With HSE06 + SOC, we obtain for p-type conduction in Ge1 Se2 Zn1 in P3m1 a Seebeck coefficient at 300 K (doping 1e+18 per cm³) of 521 μV/K, a Seebeck coefficient at 300 K (doping 1e+19 per cm³) of 323 μV/K, a Seebeck coefficient at 300 K (doping 1e+20 per cm³) of 140 μV/K and a Seebeck coefficient at 300 K (doping 1e+21 per cm³) of 44 μV/K.

Calculations on p-type conduction in Hf1 O6 Sr4 in R-3c with HSE06 + SOC (remark: The holes are so heavy that they may hop rather than move in bands, which the calculation assumes) yield a Seebeck coefficient at 300 K (doping 1e+18 per cm³) of 714 μV/K, a Seebeck coefficient at 300 K (doping 1e+19 per cm³) of 516 μV/K, a Seebeck coefficient at 300 K (doping 1e+20 per cm³) of 326 μV/K and a Seebeck coefficient at 300 K (doping 1e+21 per cm³) of 160 μV/K.

With HSE06 + SOC, we obtain for electrons in 4H-SiC in P63mc a Seebeck coefficient at 300 K (doping 1e+18 per cm³) of -459 μV/K, a Seebeck coefficient at 300 K (doping 1e+19 per cm³) of -265 μV/K and a Seebeck coefficient at 300 K (doping 1e+21 per cm³) of -43 μV/K.

With r²SCAN + SOC, we obtain for conduction electrons in Au1 Ba1 Sb1 Sr1 in F-43m (remark: The undoped crystal's own electrons and holes change the coefficient by 10 μV/K or more up to 10¹⁹ per cm³ at 900 K, and the second set's often at heavier doping and lower temperature too. Those values hang on the gap, and on giving electrons and holes the same relaxation time. r2SCAN usually makes a gap too narrow. HSE06 gives these bands a gap of 0.85 eV) a Seebeck coefficient at 300 K (doping 1e+18 per cm³) of -499 μV/K, a Seebeck coefficient at 300 K (doping 1e+19 per cm³) of -304 μV/K, a Seebeck coefficient at 300 K (doping 1e+20 per cm³) of -132 μV/K and a Seebeck coefficient at 300 K (doping 1e+21 per cm³) of -52 μV/K.

Calculations on conduction electrons in Al1 Mg1 O5 P1 in P2_1/c with HSE06 + SOC yield a Seebeck coefficient at 300 K (doping 1e+18 per cm³) of -400 μV/K, a Seebeck coefficient at 300 K (doping 1e+19 per cm³) of -210 μV/K and a Seebeck coefficient at 300 K (doping 1e+20 per cm³) of -66 μV/K.

With r²SCAN + SOC, we obtain for conduction electrons in Ag1 B1 Se2 in I-42d a Seebeck coefficient at 300 K (doping 1e+18 per cm³) of -388 μV/K, a Seebeck coefficient at 300 K (doping 1e+19 per cm³) of -199 μV/K, a Seebeck coefficient at 300 K (doping 1e+20 per cm³) of -65 μV/K and a Seebeck coefficient at 300 K (doping 1e+21 per cm³) of -55 μV/K.

With HSE06 + SOC, we obtain for conduction electrons in monoclinic perovskite bismuth scandium oxide a Seebeck coefficient at 300 K (doping 1e+18 per cm³) of -430 μV/K, a Seebeck coefficient at 300 K (doping 1e+19 per cm³) of -238 μV/K, a Seebeck coefficient at 300 K (doping 1e+20 per cm³) of -84 μV/K and a Seebeck coefficient at 300 K (doping 1e+21 per cm³) of -29 μV/K.

With HSE06 + SOC, we obtain for p-type conduction in Ag3 F7 Hf1 in Cm (remark: The holes are so heavy that they may hop rather than move in bands, which the calculation assumes) a Seebeck coefficient at 300 K (doping 1e+18 per cm³) of 816 μV/K, a Seebeck coefficient at 300 K (doping 1e+19 per cm³) of 617 μV/K, a Seebeck coefficient at 300 K (doping 1e+20 per cm³) of 419 μV/K and a Seebeck coefficient at 300 K (doping 1e+21 per cm³) of 220 μV/K.

With HSE06 + SOC, we obtain for conduction electrons in Cu1 Na2 P1 in Cmcm a Seebeck coefficient at 300 K (doping 1e+18 per cm³) of -391 μV/K, a Seebeck coefficient at 300 K (doping 1e+19 per cm³) of -203 μV/K, a Seebeck coefficient at 300 K (doping 1e+20 per cm³) of -80 μV/K and a Seebeck coefficient at 300 K (doping 1e+21 per cm³) of -31 μV/K.

Calculations on p-type conduction in bismuth copper oxytelluride in P4/nmm with HSE06 + SOC yield a Seebeck coefficient at 300 K (doping 1e+18 per cm³) of 439 μV/K, a Seebeck coefficient at 300 K (doping 1e+19 per cm³) of 338 μV/K, a Seebeck coefficient at 300 K (doping 1e+20 per cm³) of 179 μV/K and a Seebeck coefficient at 300 K (doping 1e+21 per cm³) of 55 μV/K.

With r²SCAN + SOC, we obtain for holes in ZnScGaO4 in R3m a Seebeck coefficient at 300 K (doping 1e+18 per cm³) of 668 μV/K, a Seebeck coefficient at 300 K (doping 1e+19 per cm³) of 470 μV/K, a Seebeck coefficient at 300 K (doping 1e+20 per cm³) of 276 μV/K and a Seebeck coefficient at 300 K (doping 1e+21 per cm³) of 101 μV/K.

Calculations on holes in BaSeO4 in Pnma with r²SCAN + SOC (remark: The holes are so heavy that they may hop rather than move in bands, which the calculation assumes) yield a Seebeck coefficient at 300 K (doping 1e+18 per cm³) of 736 μV/K, a Seebeck coefficient at 300 K (doping 1e+19 per cm³) of 538 μV/K, a Seebeck coefficient at 300 K (doping 1e+20 per cm³) of 341 μV/K and a Seebeck coefficient at 300 K (doping 1e+21 per cm³) of 158 μV/K.

With HSE06 + SOC, we obtain for conduction electrons in Ba1 Sn3 Te4 in Cmmm a Seebeck coefficient at 300 K (doping 1e+18 per cm³) of -231 μV/K, a Seebeck coefficient at 300 K (doping 1e+19 per cm³) of -109 μV/K and a Seebeck coefficient at 300 K (doping 1e+20 per cm³) of -60 μV/K.

Calculations on electrons in InRhO3 in Pnma with r²SCAN + SOC (remark: The undoped crystal's own electrons and holes change the coefficient by 10 μV/K or more up to 10¹⁹ per cm³ at 900 K, and the second set's often at heavier doping and lower temperature too. Those values hang on the gap, and on giving electrons and holes the same relaxation time. r2SCAN usually makes a gap too narrow. HSE06 gives these bands a gap of 2.17 eV) yield a Seebeck coefficient at 300 K (doping 1e+18 per cm³) of -471 μV/K, a Seebeck coefficient at 300 K (doping 1e+19 per cm³) of -295 μV/K, a Seebeck coefficient at 300 K (doping 1e+20 per cm³) of -201 μV/K and a Seebeck coefficient at 300 K (doping 1e+21 per cm³) of -109 μV/K.

Calculations on p-type conduction in ordered Ba0.5Ca0.5As in P-6m2 with r²SCAN + SOC (remark: The undoped crystal's own electrons and holes change the coefficient by 10 μV/K or more up to 10¹⁸ per cm³ at 300 K, up to 10¹⁹ at 600 K and up to 10²⁰ at 900 K, and the second set's often at heavier doping and lower temperature too. Those values, of which some even have their sign reversed, hang on the gap, and on giving electrons and holes the same relaxation time. r2SCAN usually makes a gap too narrow. HSE06 gives these bands a gap of 0.44 eV) yield a Seebeck coefficient at 300 K (doping 1e+18 per cm³) of 92 μV/K, a Seebeck coefficient at 300 K (doping 1e+19 per cm³) of 245 μV/K, a Seebeck coefficient at 300 K (doping 1e+20 per cm³) of 98 μV/K and a Seebeck coefficient at 300 K (doping 1e+21 per cm³) of 38 μV/K.

Calculations on conduction electrons in Ca1 In1 Nb1 O5 in C2/c with r²SCAN + SOC yield a Seebeck coefficient at 300 K (doping 1e+18 per cm³) of -432 μV/K, a Seebeck coefficient at 300 K (doping 1e+19 per cm³) of -239 μV/K, a Seebeck coefficient at 300 K (doping 1e+20 per cm³) of -83 μV/K and a Seebeck coefficient at 300 K (doping 1e+21 per cm³) of -47 μV/K.

Calculations on holes in BaNbF7 in P21/m with r²SCAN + SOC (remark: The holes are so heavy that they may hop rather than move in bands, which the calculation assumes) yield a Seebeck coefficient at 300 K (doping 1e+18 per cm³) of 756 μV/K, a Seebeck coefficient at 300 K (doping 1e+19 per cm³) of 557 μV/K, a Seebeck coefficient at 300 K (doping 1e+20 per cm³) of 361 μV/K and a Seebeck coefficient at 300 K (doping 1e+21 per cm³) of 180 μV/K.

With HSE06 + SOC, we obtain for conduction electrons in Al2 C1 S1 in P-4m2 a Seebeck coefficient at 300 K (doping 1e+18 per cm³) of -325 μV/K, a Seebeck coefficient at 300 K (doping 1e+19 per cm³) of -145 μV/K and a Seebeck coefficient at 300 K (doping 1e+20 per cm³) of -39 μV/K.

With HSE06 + SOC, we obtain for p-type conduction in Hg1 O2 Sr1 in R-3m a Seebeck coefficient at 300 K (doping 1e+18 per cm³) of 578 μV/K, a Seebeck coefficient at 300 K (doping 1e+19 per cm³) of 382 μV/K, a Seebeck coefficient at 300 K (doping 1e+20 per cm³) of 206 μV/K and a Seebeck coefficient at 300 K (doping 1e+21 per cm³) of 106 μV/K.

With HSE06 + SOC, we obtain for p-type conduction in half-Heusler TiIrAs in F-43m a Seebeck coefficient at 300 K (doping 1e+18 per cm³) of 526 μV/K, a Seebeck coefficient at 300 K (doping 1e+19 per cm³) of 330 μV/K, a Seebeck coefficient at 300 K (doping 1e+20 per cm³) of 153 μV/K and a Seebeck coefficient at 300 K (doping 1e+21 per cm³) of 55 μV/K.

Calculations on conduction electrons in B2 Hf3 Ir5 in P4/mbm with HSE06 + SOC yield a Seebeck coefficient at 300 K (doping 1e+18 per cm³) of 0 μV/K, a Seebeck coefficient at 300 K (doping 1e+19 per cm³) of 0 μV/K, a Seebeck coefficient at 300 K (doping 1e+20 per cm³) of 0 μV/K and a Seebeck coefficient at 300 K (doping 1e+21 per cm³) of 1 μV/K.

Calculations on conduction electrons in K1 Na1 Te1 in Pnma with r²SCAN + SOC yield a Seebeck coefficient at 300 K (doping 1e+18 per cm³) of -311 μV/K, a Seebeck coefficient at 300 K (doping 1e+19 per cm³) of -134 μV/K and a Seebeck coefficient at 300 K (doping 1e+20 per cm³) of -36 μV/K.

With r²SCAN + SOC, we obtain for conduction electrons in B2 Ga2 O7 Sr1 in Cmcm a Seebeck coefficient at 300 K (doping 1e+18 per cm³) of -386 μV/K, a Seebeck coefficient at 300 K (doping 1e+19 per cm³) of -196 μV/K and a Seebeck coefficient at 300 K (doping 1e+20 per cm³) of -60 μV/K.

With r²SCAN + SOC, we obtain for electrons in Tl3V5O14 in P31m a Seebeck coefficient at 300 K (doping 1e+18 per cm³) of -699 μV/K, a Seebeck coefficient at 300 K (doping 1e+19 per cm³) of -501 μV/K, a Seebeck coefficient at 300 K (doping 1e+20 per cm³) of -304 μV/K and a Seebeck coefficient at 300 K (doping 1e+21 per cm³) of -118 μV/K.

Calculations on p-type conduction in zirconium nitride iodide in R-3m with HSE06 + SOC yield a Seebeck coefficient at 300 K (doping 1e+18 per cm³) of 432 μV/K, a Seebeck coefficient at 300 K (doping 1e+19 per cm³) of 240 μV/K, a Seebeck coefficient at 300 K (doping 1e+20 per cm³) of 84 μV/K and a Seebeck coefficient at 300 K (doping 1e+21 per cm³) of 20 μV/K.

With HSE06 + SOC, we obtain for p-type conduction in Al1 Ga1 Se3 Te1 Zn1 in P1 a Seebeck coefficient at 300 K (doping 1e+18 per cm³) of 446 μV/K, a Seebeck coefficient at 300 K (doping 1e+19 per cm³) of 257 μV/K, a Seebeck coefficient at 300 K (doping 1e+20 per cm³) of 118 μV/K and a Seebeck coefficient at 300 K (doping 1e+21 per cm³) of 57 μV/K.

Calculations on electrons in LaAlO3 in I4/mcm with HSE06 + SOC yield a Seebeck coefficient at 300 K (doping 1e+18 per cm³) of -400 μV/K, a Seebeck coefficient at 300 K (doping 1e+19 per cm³) of -210 μV/K and a Seebeck coefficient at 300 K (doping 1e+20 per cm³) of -65 μV/K.

Calculations on p-type conduction in Hf2 Pt4 Sb4 Zr1 in I-42m with r²SCAN + SOC (remark: The undoped crystal's own electrons and holes change the coefficient by 10 μV/K or more up to 10¹⁸ per cm³ at 900 K, and the second set's often at heavier doping and lower temperature too. Those values hang on the gap, and on giving electrons and holes the same relaxation time. HSE06 gives these bands a gap of 1.33 eV) yield a Seebeck coefficient at 300 K (doping 1e+18 per cm³) of 510 μV/K, a Seebeck coefficient at 300 K (doping 1e+19 per cm³) of 318 μV/K, a Seebeck coefficient at 300 K (doping 1e+20 per cm³) of 160 μV/K and a Seebeck coefficient at 300 K (doping 1e+21 per cm³) of 58 μV/K.

With HSE06 + SOC, we obtain for conduction electrons in Bi2 O6 Te1 in P2_1/c a Seebeck coefficient at 300 K (doping 1e+18 per cm³) of -692 μV/K, a Seebeck coefficient at 300 K (doping 1e+19 per cm³) of -494 μV/K, a Seebeck coefficient at 300 K (doping 1e+20 per cm³) of -298 μV/K and a Seebeck coefficient at 300 K (doping 1e+21 per cm³) of -116 μV/K.

With HSE06 + SOC, we obtain for holes in Na2ZnV2O7 in P-421m a Seebeck coefficient at 300 K (doping 1e+18 per cm³) of 688 μV/K, a Seebeck coefficient at 300 K (doping 1e+19 per cm³) of 489 μV/K, a Seebeck coefficient at 300 K (doping 1e+20 per cm³) of 292 μV/K and a Seebeck coefficient at 300 K (doping 1e+21 per cm³) of 111 μV/K.

Calculations on p-type conduction in Ba3 O20 Si4 Te1 Zn6 in C2/m with HSE06 + SOC yield a Seebeck coefficient at 300 K (doping 1e+18 per cm³) of 665 μV/K, a Seebeck coefficient at 300 K (doping 1e+19 per cm³) of 467 μV/K, a Seebeck coefficient at 300 K (doping 1e+20 per cm³) of 270 μV/K and a Seebeck coefficient at 300 K (doping 1e+21 per cm³) of 82 μV/K.

With HSE06 + SOC, we obtain for p-type conduction in zinc selenite in Pnma a Seebeck coefficient at 300 K (doping 1e+18 per cm³) of 650 μV/K, a Seebeck coefficient at 300 K (doping 1e+19 per cm³) of 452 μV/K, a Seebeck coefficient at 300 K (doping 1e+20 per cm³) of 259 μV/K and a Seebeck coefficient at 300 K (doping 1e+21 per cm³) of 102 μV/K.